LiBePO4 (lithium beryllium phosphate) (space group Cc) by HSE06 → cell volume V (28 atoms) 279.7 Å³, volume per atom 9.990 Å³